First-principles data

Calculations on CFN (P4/nmm, tetragonal) with HSE06+D3 yield a cell volume (Z = 2) of 108.4 Å³ and a volume per atom of 18.07 Å³.
Calculations on CaPd7H2 (Fm-3m, cubic) with r²SCAN yield a cell volume of 525.6 Å³ and a number of atoms in the cell of 40.
Calculations on TiAgGe2 (P4/nmm) with HSE06 yield a cell volume of 131.8 Å³ and a number of atoms in the cell of 8.
With r²SCAN, we obtain for Bi3InO7 (C2221) a cell volume (Z = 4) of 636.7 Å³.
Calculations on Ga6PAs5 (P3m1) with GFN1-xTB (tight binding) yield a cell volume (12 atoms) of 285.6 Å³.
With MACE-MPA-0 (machine-learned potential), we obtain for Y2PbSi (Amm2, orthorhombic) a cell volume (Z = 2) of 206.2 Å³.
With r²SCAN, we obtain for Ba4CuO5 (P2_1/m, monoclinic) a cell volume (20 atoms) of 388.4 Å³.
With r²SCANh, we obtain for wolframite-type GaTaO4 (P2/c) a cell volume of 126.2 Å³, a number of formula units Z of 2 and a volume per atom of 10.52 Å³.
With r²SCAN+D3(BJ), we obtain for ZrTiI4 (Cm, monoclinic) a cell volume of 373.0 Å³ and a number of formula units Z of 2.
With r²SCAN, we obtain for Zr4In2GaN2 (P3m1, trigonal) a cell volume of 644.8 Å³ and a number of formula units Z of 4.
Calculations on Rb3PuCl7 (Cm, monoclinic) with r²SCAN+rVV10 yield a cell volume of 725.6 Å³ and a number of formula units Z of 2.
Calculations on TlSe-type InGaTe2 (I4/mcm, tetragonal) with r²SCAN+rVV10 yield a cell volume of 477.0 Å³, a number of formula units Z of 4 and a volume per atom of 29.81 Å³.
With r²SCAN, we obtain for ScHf8Mo4Sn3B20 (P-3m1, trigonal) a cell volume (72 atoms) of 825.1 Å³ and a volume per atom of 11.46 Å³.
Calculations on Mn2FePt9 (P-3m1) with r²SCAN yield a cell volume (Z = 1) of 178.4 Å³.
Calculations on SnGeS4 (C2/m) with r²SCAN+rVV10 yield a cell volume of 554.4 Å³ and a number of formula units Z of 4.
With r²SCAN+rVV10, we obtain for CoAl5 (I4/mcm) a cell volume of 365.5 Å³ and a number of formula units Z of 4.